{"compound": "KCaPuCl6", "space_group": "P-31c", "method": "HSE06 hybrid DFT", "calculated energy gap [eV]": 3.7}
{"compound": "Zr5TaC6", "space_group": "C2/m", "method": "r2SCAN meta-GGA", "calculated energy gap [eV]": 0.0}
{"compound": "VNiAs", "space_group": "Pnma", "method": "DFT-LDA", "calculated energy gap [eV]": 0.0}
{"compound": "FeZnSn2O6", "space_group": "R3", "method": "AM05+U", "calculated energy gap [eV]": 0.0}